Simulation summary

r2SCAN predicts that BaTaO$_{2}$N [P4/mmm, tetragonal] has a formation energy of -2.58 eV per atom.

r2SCAN predicts that Zr$_{5}$TaZn$_{4}$ [P4/mmm, tetragonal] has a bulk modulus of 116 GPa.

r2SCAN gives PdPt4Sb [P-1] a states at the Fermi level per eV per atom of its element (Pd 4d) of 0.68, a states at the Fermi level per eV per atom of its element (Pt 5d) of 0.70, a states at the Fermi level per eV per atom of its element (Sb 5s) of 0.16 and a states at the Fermi level per eV per atom of its element (Sb 5p) of 0.26.

PET-MAD-S 1.6+D3(BJ) (machine-learned potential) predicts that RbClF$_{2}$ [C2/m, monoclinic] has a lowest optical phonon at the zone centre (negative if imaginary) of 104.6 cm⁻¹.

PET-MAD-S 1.6+D3(BJ) (machine-learned potential) predicts that SrIn2O4 [Pnma] (+0.8% biaxial strain in the (001) plane) has an energy relative to the unstrained cell of 1.321 meV/atom and a mean in-plane stress, positive in tension of 1.979 GPa.

HSE06 gives CaLaMnFeO6 [Pc] a sizes of the largest moments within atomic spheres (Fe) of 3.97 μB and a sizes of the largest moments within atomic spheres (Mn) of 2.76 μB.

PET-OMAD-S (machine-learned potential) predicts that Ag$_{2}$ZrSSe$_{2}$ [Cmc2$_{1}$, orthorhombic] has a volume of 24.2 Å³ per atom.

HSE06 gives TlInVBr$_{6}$ [P$\bar{3}$1c, trigonal] a sizes of the largest moments within atomic spheres (V) of 2.57 μB.

r2SCAN predicts that Sr$_{4}$CuAgN$_{2}$ [Amm2, orthorhombic] has a mean Bader basin volume (Sr) of 20.3 Å³, a mean Bader basin volume (Cu) of 30.8 Å³, a mean Bader basin volume (Ag) of 34.3 Å³ and a mean Bader basin volume (N) of 21.5 Å³.

r2SCAN+rVV10 predicts that K$_{3}$Bi$_{2}$NpTe$_{6}$ [C2/m, monoclinic] has a magnetic moment of 0.00 μB per atom.

r2SCAN predicts that K$_{7}$Ag$_{3}$O$_{8}$ [P1, triclinic] has a volume of 18.8 Å³ per atom.

HSE06+D3 gives CTe2 [P42/mnm] a computed smallest direct gap of 2.357 eV and a hole mass (harmonic mean over directions) of 0.658 m_e.